DFT results

When TlBi2O4I (No. 123) is calculated with r²SCAN+rVV10, the calculated density is 9.25 g cm⁻³, the formation energy with respect to competing phases is 4 meV per atom and the crystal binding energy relative to isolated atoms is 3.66 eV/atom. We ran r²SCAN+rVV10 on POBr3 (No. 62) and found that its calculated density is 3.49 g cm⁻³, its formation energy with respect to competing phases is 3 meV per atom and its crystal binding energy relative to isolated atoms is 3.02 eV/atom. Experimentally, POBr3 (phase not stated) has a density of 3.428 g/cm³ (90 K). We ran r²SCAN+rVV10 on AcPtBi (No. 216) and found that its calculated density is 11.78 g cm⁻³, its crystal binding energy relative to isolated atoms is 5.22 eV/atom and its density of states at the Fermi level is 0.016 per eV per atom. When CsTaSe3 (No. 186) is calculated with r2SCAN meta-GGA, the calculated density is 5.79 g cm⁻³, the formation energy with respect to competing phases is 6 meV per atom and the crystal binding energy relative to isolated atoms is 4.42 eV/atom. When Hg2TeI2 (P41212) is calculated with r²SCAN+rVV10, the calculated density is 6.94 g cm⁻³, the formation energy with respect to competing phases is 164 meV per atom, the crystal binding energy relative to isolated atoms is 1.52 eV/atom and the density of states at the Fermi level is 0.06 per eV per atom. When Zr3Ru (No. 123) is calculated with DFT (PBE), the calculated density is 7.71 g cm⁻³, the formation energy with respect to competing phases is 24 meV per atom, the crystal binding energy relative to isolated atoms is 6.64 eV/atom and the density of states at the Fermi level is 0.94 per eV per atom. We ran r2SCAN meta-GGA on SrPd2AlGe (No. 107) and found that its calculated density is 6.61 g cm⁻³, its formation energy with respect to competing phases is 103 meV per atom, its crystal binding energy relative to isolated atoms is 4.24 eV/atom and its density of states at the Fermi level is 0.47 per eV per atom. When LaNiAs (P63/mmc) is calculated with DFT (PBEsol), the calculated density is 7.59 g cm⁻³ and the density of states at the Fermi level is 0.42 per eV per atom. When TaN (No. 189) is calculated with r2SCAN meta-GGA, the calculated density is 14.25 g cm⁻³, the formation energy with respect to competing phases is -108 meV per atom, the crystal binding energy relative to isolated atoms is 7.73 eV/atom and the density of states at the Fermi level is 0.08 per eV per atom. Measurements on it find a density of 13800 kg/m³, or 13.8 g/cm³ (ε, hexagonal) and a cohesive energy of 7.8 eV per atom (hexagonal, atomization enthalpy at 298 K, thermochemical cycle). We ran r2SCAN meta-GGA on Pd5Tl (No. 189) and found that its calculated density is 12.75 g cm⁻³, its formation energy with respect to competing phases is 14 meV per atom, its crystal binding energy relative to isolated atoms is 3.91 eV/atom and its density of states at the Fermi level is 0.74 per eV per atom. When NaGaS (No. 12) is calculated with r2SCAN meta-GGA, the calculated density is 3.17 g cm⁻³ and the crystal binding energy relative to isolated atoms is 3.19 eV/atom. We ran r²SCAN+U+rVV10 on MnPoBr6 (No. 43) and found that its calculated density is 4.83 g cm⁻³ and its formation energy with respect to competing phases is -10 meV per atom. We ran DFT (PBEsol) on Ba2NbO4 (I4/mmm) and found that its calculated density is 6.52 g cm⁻³ and its density of states at the Fermi level is 0.37 per eV per atom. When Pb4CdTe5 (No. 166) is calculated with r²SCAN+rVV10, the calculated density is 8.00 g cm⁻³ and the crystal binding energy relative to isolated atoms is 3.09 eV/atom. We ran r²SCAN+U on Na4FeO2F3 (No. 11) and found that its calculated density is 3.44 g cm⁻³ and its formation energy with respect to competing phases is 43 meV per atom. We ran r²SCAN+rVV10 on RbYTe5 (No. 100) and found that its calculated density is 5.56 g cm⁻³, its formation energy with respect to competing phases is 136 meV per atom and its crystal binding energy relative to isolated atoms is 3.34 eV/atom. When RaPtI6 (No. 84) is calculated with r²SCAN+rVV10, the calculated density is 5.97 g cm⁻³, the formation energy with respect to competing phases is 25 meV per atom and the crystal binding energy relative to isolated atoms is 2.92 eV/atom. We ran HSE06 hybrid DFT on Zn3As2 (No. 115) and found that its calculated density is 5.60 g cm⁻³ and its formation energy with respect to competing phases is 39 meV per atom. When Zn3As2 (tetragonal) is measured, the density is 5.58 g/cm³. When Pb2FeWO6 (No. 62) is calculated with r²SCAN+U+rVV10, the calculated density is 9.42 g cm⁻³ and the formation energy with respect to competing phases is -9 meV per atom. When FeAl(PO4)2 (No. 1) is calculated with r²SCAN+U, the calculated density is 2.71 g cm⁻³. When ThOsBe (No. 109) is calculated with r²SCAN+rVV10, the calculated density is 12.85 g cm⁻³, the crystal binding energy relative to isolated atoms is 6.52 eV/atom and the density of states at the Fermi level is 0.143 per eV per atom. We ran DFT (PBE) on Ta2Te (No. 129) and found that its calculated density is 11.93 g cm⁻³, its crystal binding energy relative to isolated atoms is 6.44 eV/atom and its density of states at the Fermi level is 0.84 per eV per atom. We ran DFT (PBE) on MoAl (No. 221) and found that its calculated density is 6.69 g cm⁻³, its formation energy with respect to competing phases is 380 meV per atom, its crystal binding energy relative to isolated atoms is 4.77 eV/atom and its density of states at the Fermi level is 1.32 per eV per atom. When AuPO4 (No. 15) is calculated with vdW-DF3-opt2, the calculated density is 5.81 g cm⁻³ and the formation energy with respect to competing phases is -113 meV per atom.